Computed values

Ag2SiTe2Se (space group Cmc21) by r²SCAN+rVV10 => density 5.74 g/cm3, energy above the lowest-energy combination of other phases 69 meV per atom, atomisation energy per atom 3.26 eV per atom
monoclinic BiSbTe3 (space group P2_1/m) by r²SCAN+rVV10 => density 6.96 g/cm3, energy above the lowest-energy combination of other phases -1 meV per atom, atomisation energy per atom 2.77 eV per atom
tetragonal YScIn2N4 (yttrium scandium indium nitride) (space group P-42m) by r²SCAN => density 5.468 g/cm3, average nearest-neighbour interatomic distance 2.144 Å, a 5.069 Å, lattice parameter c 4.958 Å, average bond length from Sc to its 4 closest atoms 2.108 Å, average bond length from In to its 4 closest atoms 2.187 Å
non-crystalline SiAlBaOxNy (Si:Al:Ba = 82:10:8, O:N = 31:69) by r²SCAN+rVV10 (remark: a learned potential made the glass) => density 3.24 g/cm3
trigonal Cs2Ba2Zn3P4 (cesium barium zinc phosphide) (space group P-3m1) by r²SCAN => density 4.45 g/cm3, energy above the lowest-energy combination of other phases 102 meV per atom, atomisation energy per atom 2.83 eV per atom
Cd2Si2AsP3 (space group C2) by r²SCAN => density 4.27 g/cm3, energy above the lowest-energy combination of other phases 3 meV per atom, atomisation energy per atom 3.33 eV per atom
trigonal intermetallic V6WAl2 (space group P-31m) by r²SCAN => density 7.12 g/cm3
tetragonal Ba3Al2O6 (barium aluminum oxide) (space group I4/mmm) by r²SCAN+rVV10 => density 5.80 g/cm3, energy above the lowest-energy combination of other phases 124 meV per atom, atomisation energy per atom 5.92 eV per atom
hexagonal ordered In0.5Ga0.5Te (space group P6_3mc) by r²SCAN => density 5.30 g/cm3
orthorhombic MnScGaS4 (manganese scandium gallium sulfide) (space group Pnma) by r²SCAN => density 3.43 g/cm3, energy above the lowest-energy combination of other phases 22 meV per atom, atomisation energy per atom 4.52 eV per atom
orthorhombic BaPdGe2 (barium palladium germanide) (space group Pmmn) by r²SCAN => density 6.66 g/cm3, energy above the lowest-energy combination of other phases 17 meV per atom, atomisation energy per atom 4.14 eV per atom, Fermi-level density of states 0.30 per eV per atom
orthorhombic PdCuPSeS (space group Cmc2_1) by r²SCAN => density 5.843 g/cm3, average nearest-neighbour interatomic distance 2.255 Å, a 3.767 Å, b 16.11 Å, lattice parameter c 5.843 Å, mean bond length between the P site and its 4 nearest neighbours 2.339 Å
tetragonal Cu2BeGeS4 (space group I-4) by r²SCAN => density 4.08 g/cm3, energy above the lowest-energy combination of other phases -1 meV per atom, atomisation energy per atom 4.03 eV per atom
amorphous Ta69Lu31 oxide by r²SCAN+rVV10 (remark: a learned potential made the glass) => density 7.877 g/cm3, elastic modulus (E) 88.644 GPa, cation coordination number (mean) 5.854, bond length averaged over all bonds 2.059 Å, formation energy E_f -3.231 eV per atom
non-crystalline Zr0.85Ti0.15O2 by r²SCAN+rVV10 (remark: a learned potential made the glass) => density 5.314 g/cm3, elastic modulus (E) 142.605 GPa, cation coordination number (mean) 6.505, bond length averaged over all bonds 2.108 Å, formation energy E_f -3.610 eV per atom
triclinic KNa(HNO3)4(NO3)2 (space group P1) by r²SCAN+D3 => density 2.07 g/cm3, energy above the lowest-energy combination of other phases 15 meV per atom
chalcopyrite silver aluminium sulfide (space group I-42d) by r²SCAN+rVV10 => density 3.95 g/cm3, energy above the lowest-energy combination of other phases -62 meV per atom, atomisation energy per atom 4.16 eV per atom; vs measured: density = 3.94 g/cm³ (chalcopyrite)
a-Ni0.51Ta0.24Zr0.14P0.11 by r²SCAN (remark: a learned potential made the glass) => density 10.531 g/cm3, formation energy E_f -0.387 eV per atom
cubic CrSBr (chromium sulfur bromide) (space group F-43m) by r²SCAN => density 4.02 g/cm3, energy above the lowest-energy combination of other phases 37 meV per atom, atomisation energy per atom 3.63 eV per atom; vs measured: CrSBr (Pmmn): density = 4.099 g/cm³ (single crystal, 294 K, X-ray density, single-crystal X-ray diffraction)
ZrVMo (space group P3m1) by r²SCAN => density 7.752 g/cm3, average nearest-neighbour interatomic distance 2.690 Å, a 4.403 Å, lattice parameter c 3.038 Å, mean bond length between the V site and its 14 nearest neighbours 3.007 Å
cubic TlInCl2 (thallium indium chloride) (space group P2_13) by r²SCAN+rVV10 => density 5.61 g/cm3, energy above the lowest-energy combination of other phases 33 meV per atom, atomisation energy per atom 3.00 eV per atom
orthorhombic yttrium orthoaluminate by r²SCAN => density 5.35 g/cm3, energy above the lowest-energy combination of other phases -2 meV per atom, atomisation energy per atom 6.88 eV per atom; vs measured: density = 5.37 g/cm³ (298 K, Ce-activated)
triclinic BeGa32Sn8Sb16Te8 (space group P1), spin-restricted by r²SCAN+rVV10 => density 5.51 g/cm3, atomisation energy per atom 3.13 eV per atom
trigonal intermetallic Mn3Co5Pd2 (space group P3m1) by r²SCAN => density 8.650 g/cm3, average nearest-neighbour interatomic distance 2.534 Å, a 2.698 Å, lattice parameter c 20.47 Å, mean bond length between the Mn site and its 12 nearest neighbours 2.652 Å